DFT results

Ba3Sc2ZrO9 (P-3m1), (11-20) in-plane biaxial strain of +4.5%
functional: r2SCAN
lowest q = 0 optical phonon frequency ν_opt (minus sign if imaginary): 63.74 1/cm

Na2CdCl4 (Cmmm)
functional: r2SCAN
lowest q = 0 optical phonon frequency ν_opt (minus sign if imaginary): 65.22 1/cm
mean clamped-ion dielectric constant: 2.617
directionally averaged long-wavelength refractive index: 1.618

Y3TaO7 (C2221)
functional: PBEsol
lowest q = 0 optical phonon frequency ν_opt (minus sign if imaginary): 83.22 1/cm
mean clamped-ion dielectric constant: 4.584
directionally averaged long-wavelength refractive index: 2.141

Ba2Cu2CoO2Se2 (I4/mmm)
functional: r2SCAN
remark: doubtful: the run may have ended in a false, metastable or unconverged electronic or spin state
lowest q = 0 optical phonon frequency ν_opt (minus sign if imaginary): 33.58 1/cm

LiCuAl2Se4 (I-4)
functional: r2SCAN
lowest q = 0 optical phonon frequency ν_opt (minus sign if imaginary): 70.78 1/cm

CdZn4Se5 (R3m), -2.25% biaxial strain in the (0001) plane
functional: r2SCAN
lowest q = 0 optical phonon frequency ν_opt (minus sign if imaginary): 29.59 1/cm

Y2ZrO3 (I4/mmm)
functional: r2SCAN
lowest q = 0 optical phonon frequency ν_opt (minus sign if imaginary): 112.5 1/cm

SrGa4O7 (C2/c), -0.75% uniaxial strain along [010]
functional: PBEsol
lowest q = 0 optical phonon frequency ν_opt (minus sign if imaginary): 71.03 1/cm
mean clamped-ion dielectric constant: 3.383
directionally averaged long-wavelength refractive index: 1.839